{"formula": "LaZn3As3", "sg": "R-3", "xc": "r²SCAN shifted to the HSE06 gap", "calculated absorption edge offset above E_g [eV]": 0.68, "direct optical absorption onset E_onset at 10 μm⁻¹ [eV]": 2.16, "direct absorption coefficient at 589 nm [per μm]": 9.2, "η_max of an ideal 0.5 μm thick solar cell (direct transitions only) [%]": 17.2}
{"formula": "half-Heusler TiPtGe", "case": "ε_biax = +1.6% in the (001) plane, all other strains zero", "xc": "r²SCAN", "lowest zone-center optical phonon frequency (negative if imaginary) [1/cm]": 184.2}